Calculated properties

With r²SCAN, we obtain for TaFe2Ru9Ga2Al4 (space group P-1, #2) a net magnetization of 0.00 μB/atom.

With r²SCAN, we obtain for ZnAuAlTe4 (space group I-4, #82) a density ρ of 6.281 g/cm3, a mean distance to the closest neighbouring atom of 2.645 Å, an a of 5.948 Å, a c of 11.95 Å and an Au-site bond length averaged over the 4 nearest neighbours of 2.692 Å.

With r2SCAN+rVV10, we obtain for La4As2PTe (space group P2/m) an average Bader volume of La of 23.2 Å3, an average Bader volume of As of 35.8 Å3, an average Bader volume of P of 35.1 Å3 and an average Bader volume of Te of 40.2 Å3.

Calculations on La on Sr's site in Sr2ScGaS5 (space group Cmc21) (site 4a at 0 0.13 0.36, in the growth that favours it most) with r2SCAN with HSE06 band edges (remark: further charges may be stable) yield a formation energy with the Fermi level at midgap of -0.53 eV.

With r2SCAN+U, we obtain for Mn3TeO8 (space group Cmc21) a Mn 3d orbital occupancy per atom of 4.9, a mean energy of the filled manganese 3d states measured from the valence band edge of -3.91 eV, a Te 5s orbital occupancy per atom of 0.7, a mean energy of the filled tellurium 5s states measured from the valence band edge of -10.49 eV, a Te 5p orbital occupancy per atom of 1.2 and a mean energy of the filled tellurium 5p states measured from the valence band edge of -6.37 eV.

Calculations on SrZn2As2 (space group P-3m1, #164) with r2SCAN + SOC (remark: The undoped crystal's own electrons and holes change the coefficient by 10 μV/K or more up to 10¹⁹ per cm³ at 900 K, and the second set's often at heavier doping and lower temperature too. Those values hang on the gap, and on giving electrons and holes the same relaxation time. r2SCAN usually makes a gap too narrow. HSE06 gives these bands a gap of 1.05 eV) yield a thermopower of the undoped material at 600 K assuming DOS-proportional scattering of -266 μV K⁻¹ and a thermopower of the undoped material at 900 K assuming DOS-proportional scattering of -255 μV K⁻¹.

With r²SCAN, we obtain for Ba2Ni2Zn (space group Immm, #71) a ħω_p of 3.45 eV, a v_F,rms of 3.83 ×10⁵ m/s, a ρ_0λ product of 17.6 ×10⁻¹⁶ Ω m², a min. plasma freq. of 2.19 eV, a largest principal value of ω_p of 4.22 eV and an electrical resistivity times electron mean free path (ρ·λ) for transport along the best axis of 13.5 ×10⁻¹⁶ Ω m².

With r2SCAN with HSE06 band edges, we obtain for H in an interstitial position in BaV2TeO8 (space group P21/c, #14) a donor level (1+/0) above E_v of 1.94 eV and a donor ionization energy (1+/0) of 1.94 eV.